Computed values

| crystal | space group | functional | lowest Γ-point phonon frequency excluding acoustic modes (imaginary reported as negative) [cm^-1] | average linear CTE at 300 K [×10⁻⁶ K⁻¹] | average Grüneisen parameter at 300 K | constant-pressure heat capacity (Cp) at 300 K [J/(mol K)] | standard entropy at 298.15 K [J/(mol K)] |
|---|---|---|---|---|---|---|---|
| Ti4BN3 | Pm-3m | r2SCAN | 265.9 | 6.798 | 1.780 | 146.24 | 111.92 |